Calculated properties

crystal	symmetry	theory	result
Sn3Au4MgSr2	P-4m2, no. 115	r²SCAN	avg. Bader vol. (Sr) 20.3 Å^3; avg. Bader vol. (Mg) 7.5 Å^3; avg. Bader vol. (Au) 30.9 Å^3; avg. Bader vol. (Sn) 24.8 Å^3
LiBaHgF6	P312	r²SCAN	avg. Bader vol. (Li) 3.0 Å^3; avg. Bader vol. (Ba) 26.4 Å^3; avg. Bader vol. (Hg) 16.1 Å^3; avg. Bader vol. (F) 16.6 Å^3
Sn3WP6O24	R3, no. 146	r²SCAN	avg. Bader vol. (Sn) 9.3 Å^3; avg. Bader vol. (W) 8.6 Å^3; avg. Bader vol. (P) 2.7 Å^3; avg. Bader vol. (O) 16.2 Å^3
Al4Ta2C5	R-3m, no. 166	r²SCAN	avg. Bader vol. (Ta) 11.2 Å^3; avg. Bader vol. (Al) 4.1 Å^3; avg. Bader vol. (C) 16.9 Å^3
Nb2Hf	I4/mmm, no. 139	r²SCAN	avg. Bader vol. (Hf) 18.0 Å^3; avg. Bader vol. (Nb) 20.1 Å^3
TiMnCa2O6	P21/c, no. 14	r²SCAN+U	avg. Bader vol. (Ca) 11.1 Å^3; avg. Bader vol. (Mn) 6.5 Å^3; avg. Bader vol. (Ti) 6.7 Å^3; avg. Bader vol. (O) 12.0 Å^3
KNbS4	C2/c	r²SCAN+rVV10	avg. Bader vol. (K) 21.0 Å^3; avg. Bader vol. (Nb) 12.6 Å^3; avg. Bader vol. (S) 30.6 Å^3
SrO2H2	Pnma, no. 62	r²SCAN	avg. Bader vol. (Sr) 17.1 Å^3; avg. Bader vol. (O) 17.9 Å^3; avg. Bader vol. (H) 2.6 Å^3
C22H34MnN6O12	P-1	r²SCAN+rVV10	avg. Bader vol. (N) 12.7 Å^3; avg. Bader vol. (H) 4.5 Å^3; avg. Bader vol. (Mn) 10.2 Å^3; avg. Bader vol. (C) 8.5 Å^3; avg. Bader vol. (O) 17.5 Å^3
RhOsTh4Te2	P2/m, no. 10	r²SCAN+rVV10	avg. Bader vol. (Th) 24.1 Å^3; avg. Bader vol. (Os) 30.0 Å^3; avg. Bader vol. (Rh) 28.4 Å^3; avg. Bader vol. (Te) 38.1 Å^3
Au3Cs5F	I4/mcm, no. 140	r²SCAN	avg. Bader vol. (Cs) 41.4 Å^3; avg. Bader vol. (Au) 48.0 Å^3; avg. Bader vol. (F) 20.3 Å^3
C4H4Li2O6	P21/c, no. 14	r²SCAN+rVV10	avg. Bader vol. (Li) 3.0 Å^3; avg. Bader vol. (H) 3.7 Å^3; avg. Bader vol. (C) 5.4 Å^3; avg. Bader vol. (O) 16.3 Å^3
Sn4Mn4Pr3	Immm, no. 71	r²SCAN	avg. Bader vol. (Pr) 22.8 Å^3; avg. Bader vol. (Mn) 17.5 Å^3; avg. Bader vol. (Sn) 31.8 Å^3
AuTa2C	R-3m, no. 166	r²SCAN	avg. Bader vol. (Ta) 12.9 Å^3; avg. Bader vol. (Au) 22.1 Å^3; avg. Bader vol. (C) 11.1 Å^3
ZrGeTe3Se	Cmc21, no. 36	r²SCAN+rVV10	avg. Bader vol. (Zr) 14.5 Å^3; avg. Bader vol. (Ge) 18.8 Å^3; avg. Bader vol. (Te) 35.2 Å^3; avg. Bader vol. (Se) 30.1 Å^3
MoW2	C2/m, no. 12	r²SCAN	avg. Bader vol. (W) 16.2 Å^3; avg. Bader vol. (Mo) 15.0 Å^3